First-principles data

Crystal & Symmetry & Method & Bulk elastic modulus [GPa] \\
\hline
SmAu3Al7 & R-3c & DFT-r2SCAN & 112 \\